DFT results

r2SCAN run on Au8OF6 in R-3 finished: density of states within about 0.4 eV of the Fermi level = 0.371 states/eV per atom
HISS run on Bi₂Pd₅ in P-1, triclinic finished: density of states within about 0.4 eV of the Fermi level = 0.344 states/eV per atom
HSE03 run on SnRh₄Ca₄Si₂GeN₄ in Pm, monoclinic finished: density of states within about 0.4 eV of the Fermi level = 0.165 states/eV per atom, energy of mixing from Ca2Rh2SiGeN2 and Ca2Rh2SnSiN2 in the P21/m structure = 3.855 meV/atom
LDA run on Ti3C2Si in P63/mmc finished: density of states within about 0.4 eV of the Fermi level = 0.315 states/eV per atom
LDA run on VHfSe₄ in P-3m1, trigonal, 2/2 superlattice finished: density of states within about 0.4 eV of the Fermi level = 0.543 states/eV per atom, spin polarisation near the Fermi level = 48.78 %, largest spin moment on one atom = 1.096 μB
HSE06 run on Ca₈Sb₅Te in I-4, tetragonal, Vac_{Sb}⁰ (site 2 of 2), 28-atom simulation cell (remark: doubtful: the average over energy may be far from the value at the Fermi level itself, and can even change the other way) finished: density of states within about 0.4 eV of the Fermi level = 0.102 states/eV per atom
PBEsol run on CoFe₃Si₄ in R3, rhombohedral finished: density of states within about 0.4 eV of the Fermi level = 0.780 states/eV per atom, spin polarisation near the Fermi level = -2.64 %, largest spin moment on one atom = 0.487 μB
vdW-DF-C09 run on Sn₂CaBa₃O₉ in P-3m1, trigonal finished: density of states within about 0.4 eV of the Fermi level = 0.814 states/eV per atom
PBEsol run on ZnIrBa₂O₆ in Fm-3m, cubic, S_{O}, 4.17% S-doped (remark: not the ground state; doubtful: the moment doesn't fit the electron count, so bands are partly filled on this k-mesh) finished: density of states within about 0.4 eV of the Fermi level = 0.388 states/eV per atom, spin polarisation near the Fermi level = 10.47 %, net spin moment of the cell = 4.969 μB, largest spin moment on one atom = 1.056 μB
r²SCAN+D3(BJ) run on Cu₅Au in P-62m, hexagonal finished: density of states within about 0.4 eV of the Fermi level = 0.293 states/eV per atom
PBEsol run on L10 titanium aluminide, In_{Ti}, 1 in every 16 substituted finished: density of states within about 0.4 eV of the Fermi level = 0.843 states/eV per atom
GAM run on In5GaP6 in C2/m finished: density of states within about 0.4 eV of the Fermi level = 0.282 states/eV per atom
PBEsol run on CoMnCaBaO₅ in I4/mmm, tetragonal, +2% [001] uniaxial strain, lateral dimensions fixed finished: density of states within about 0.4 eV of the Fermi level = 0.470 states/eV per atom, spin polarisation near the Fermi level = -36.38 %, largest spin moment on one atom = 3.018 μB
HSE06 run on Al₄Cu₂NiRh in Immm, orthorhombic finished: density of states within about 0.4 eV of the Fermi level = 0.235 states/eV per atom
HSE06 run on NbSiC2 in Pmn21, neutral C vacancy (next to 3 Nb and 1 Si), 32-atom cell finished: density of states within about 0.4 eV of the Fermi level = 0.266 states/eV per atom
MS1 run on A15 trichromium silicide finished: density of states within about 0.4 eV of the Fermi level = 0.640 states/eV per atom
HSE06 run on Cu₄Ag in I4/mmm, tetragonal finished: density of states within about 0.4 eV of the Fermi level = 0.231 states/eV per atom
PBEsol run on Ni₉PtFe₂ in Cmmm, orthorhombic finished: density of states within about 0.4 eV of the Fermi level = 1.097 states/eV per atom, spin polarisation near the Fermi level = -49.93 %, largest spin moment on one atom = 2.818 μB
rVV10 run on Ti8CoIr in P21/m finished: density of states within about 0.4 eV of the Fermi level = 1.309 states/eV per atom
PBEsol run on Ir₃Ca₂Si in R-3m, rhombohedral, As_{Si}, 1 in every 4 substituted finished: density of states within about 0.4 eV of the Fermi level = 0.656 states/eV per atom
BLYP run on Cu₂TiZrSi₄ in P4mm, tetragonal, Cu_{Zr}⁰, 32-atom simulation cell finished: density of states within about 0.4 eV of the Fermi level = 0.376 states/eV per atom
BEEF-vdW run on V₂Mo₂S₃Se₅ in Pm, monoclinic finished: density of states within about 0.4 eV of the Fermi level = 0.547 states/eV per atom
vdW-DF2 run on AuCu3-type Ga₃Sc, Zn_{Ga}, 1 in every 24 substituted finished: density of states within about 0.4 eV of the Fermi level = 0.365 states/eV per atom
PBEsol run on Pd₃Pt₄Sb in C2/m, monoclinic, Sn_{Sb}, 1 in every 4 substituted (remark: doubtful: the k-mesh, or the interpolation on it, may be too coarse) finished: density of states within about 0.4 eV of the Fermi level = 0.991 states/eV per atom
r2SCAN run on Fe₄Sc₃Ge₂Si₂ in Immm, orthorhombic (remark: not the ground state) finished: density of states within about 0.4 eV of the Fermi level = 0.595 states/eV per atom, spin polarisation near the Fermi level = -29.21 %, largest spin moment on one atom = 2.455 μB
PBEsol run on Al₄RhCu₃ in Im-3m, cubic finished: density of states within about 0.4 eV of the Fermi level = 0.229 states/eV per atom, shear modulus (Hill average) = 59.95 GPa, Young's modulus (Hill average) = 159.2 GPa, highest zone-centre vibration of the computed cell = 341.0 cm⁻¹, Poisson's ratio (Hill average) = 0.328
r2SCAN run on L12 PtFe₃, Ti_{Fe}, 1 in every 24 substituted (remark: doubtful) finished: density of states within about 0.4 eV of the Fermi level = 0.816 states/eV per atom, spin polarisation near the Fermi level = -69.82 %, net spin moment of the cell = 67.41 μB, largest spin moment on one atom = 2.996 μB
HSE06 run on AuAgTi₂ in P2/m, monoclinic, 2/2 superlattice finished: density of states within about 0.4 eV of the Fermi level = 0.540 states/eV per atom, spin polarisation near the Fermi level = -3.10 %, largest spin moment on one atom = 1.233 μB
rMS-RPBEl run on PdCu2Au2 in C2/m finished: density of states within about 0.4 eV of the Fermi level = 0.341 states/eV per atom
r2SCAN run on ordered Nb₃Mo₀.₅W₁.₅ in Amm2, orthorhombic finished: density of states within about 0.4 eV of the Fermi level = 0.861 states/eV per atom, highest zone-centre vibration of the computed cell = 245.9 cm⁻¹, energy of mixing from Nb3Mo2 and Nb3W2 in the I4/mmm structure = 0.504 meV/atom
PBEsol run on Pt₁₀TaHf in C2/m, monoclinic, (001) biaxial strain, ε = -1% finished: density of states within about 0.4 eV of the Fermi level = 0.734 states/eV per atom, mean in-plane stress, positive in tension = -3.331 GPa
LDA run on rock-salt molybdenum monocarbide finished: density of states within about 0.4 eV of the Fermi level = 0.593 states/eV per atom